crystal & symmetry & functional & remark & result \\
\hline
RuNaO$_3$ & P2$_1$/m & DFT (r2SCAN) & another spin order may be lower & magnetic moment per formula unit 1.0 μB \\
Pt$_3$Co$_7$Fe$_2$ & Cm & HSE12s & another spin order may be lower & net magnetic moment per f.u. 21.97 μB \\
sodium fluoride & Pm-3m & r²SCAN+rVV10 & - & total magnetic moment 0.00 μB/formula unit \\
Rh$_2$MoMn & P4/mmm & DFT-PBEsol & not the ground state & magnetic moment 3.13 μB/formula unit \\
HfMg$_3$MnN$_6$Ti & C2 & TASK & another spin order may be lower & magnetic moment per formula unit 3.0 μB \\
In$_3$VZr$_2$ & R-3m & hybrid DFT (HSE06) & another spin order may be lower & magnetic moment 1.90 μB/formula unit \\
Ni$_6$PtMn & P4/mmm & DFT (LDA) & another spin order may be lower & magnetic moment 5.14 μB/formula unit \\
Al$_2$CaSe$_2$S$_2$ & Cccm & hybrid DFT (HSE06) & - & net moment per formula unit 0.00 μB \\
GaZr2CS2 & P-3m1 & DFT (r2SCAN) & - & net moment 0.00 μB/formula unit \\
Hg$_2$K & P6/mmm & DFT (r2SCAN) & - & magnetic moment per formula unit 0.00 μB \\
La3GaBr3 & Pm-3m & r²SCAN+rVV10 & - & net magnetic moment 0.00 μB per formula unit \\
GaIr$_4$Fe$_3$ & P4/mmm & optB88-vdW & - & magnetic moment 11.89 μB/formula unit \\
ThCr2Si2-type Co$_2$LaP$_2$ & - & DFT (LDA) & - & total spin moment 0.00 μB/formula unit \\
NbScN$_2$ & P6$_3$/mmc & DFT (r2SCAN) & - & total magnetic moment per formula unit 0.00 μB \\
MgNaN & P4/nmm & DFT (r2SCAN) & - & magnetic moment per formula unit 0.00 μB \\
MgNi$_8$ & I4/mmm & DFT-PBEsol & - & total spin moment 3.69 μB/formula unit \\